Simulation summary

Formula  Space group  Case  Method  Remark  Result
YCrWO6  Pna21  -  r2SCAN+U  -  percent change of axes for 1 percent of volume (a) 0.40; percent change of axes for 1 percent of volume (b) 0.32; percent change of axes for 1 percent of volume (c) 0.28
CsYbP2O7  P21/c  -  r²SCAN  -  net moment 0.1 μB/atom
trigonal K2 O3 Te1  P321, #150  -  GGA-PBEsol  without LO-TO splitting  top optical phonon 746 cm-1
tetragonal O6 Pt1 Sr2 Ti1  I4/m, #87  -  r²SCAN  -  energy of formation -2.6 eV/atom
monoclinic Ba4 Pd1 Pt1 Sr6  C2/m, #12  -  r2SCAN+SOC  doubtful: it includes the strain energy of another functional's geometry  energy of formation -0.3 eV/atom
orthorhombic Cl1 Eu1 O3 Te1  Pnma, #62  -  r²SCAN  -  site moments (Eu) 5.93 μB; site moments (Cl) -0.03 μB
orthorhombic Ga2 Ru1  Fddd, #70  electron transport  r2SCAN + spin-orbit coupling  The undoped crystal's own electrons and holes change the coefficient by 10 μV/K or more up to 10¹⁸ per cm³ at 300 K, up to 10²⁰ at 600 K and up to 10²⁰ at 900 K, and the second set's often at heavier doping and lower temperature too. Those values, of which some even have their sign reversed, hang on the gap, and on giving electrons and holes the same relaxation time. HSE06 gives these bands a gap of 0.59 eV  Seebeck coefficient at 900 K (doping 1e+18 per cm³) 137 μV/K; Seebeck coefficient at 900 K (doping 1e+19 per cm³) 101 μV/K; Seebeck coefficient at 900 K (doping 1e+20 per cm³) -253 μV/K; Seebeck coefficient at 900 K (doping 1e+21 per cm³) -220 μV/K
orthorhombic Ca1 Cu1 O6 Pt2  Cmmm, #65  -  r2SCAN, quasi-harmonic to first order  -  mean linear thermal expansion at 300 K by r2SCAN 5.2 10⁻⁶/K; mean linear thermal expansion from 300 to 1000 K by r2SCAN 6.6 10⁻⁶/K; mean Grüneisen parameter at 300 K by r2SCAN 1.11; thermal pressure coefficient at 300 K by r2SCAN 2.97 MPa/K
BaZnSnS4  Fdd2  Sn vacancy, site 16b at 0.07 0.38 0.29, in the growth that favours it most  r2SCAN+rVV10 with HSE06 band edges  further charges may be stable  formation energy with Fermi level at valence band top (charge -4) 12.54 eV
monoclinic As2 S1 Sc6 Te3  C2/m, #12  -  r²SCAN  -  absorption of a small sphere in water (400 to 700 nm) 14 μm²/μm³; absorption of a small sphere in water (700 to 1350 nm) 11 μm²/μm³
monoclinic Cs2 H2 Te1  C2/c, #15  -  GGA-PBEsol  -  energy of formation -0.6 eV/atom
tetragonal Ag5 Mg4 Sc1  P4/mmm, #123  -  r²SCAN  -  states at the Fermi level per eV per atom of its element (Sc 3d) 1.05; states at the Fermi level per eV per atom of its element (Ag 4d) 0.035